formula; space group; theory; calculated excess of the optical onset over the energy gap [eV]; direct optical absorption onset E_onset at 10 μm⁻¹ [eV]; α at 589 nm (direct transitions only) [per μm]; photovoltaic efficiency limit of a 0.5 μm film from direct optical transitions [%]
Bi3SbS6; P21/m; r²SCAN shifted to the HSE06 gap + SOC; 0.12; 1.80; 19; 29.3
Sr2CuTaO6; C2/m; r²SCAN shifted to the HSE06 gap; 0.22; 2.21; 4.9; 22.6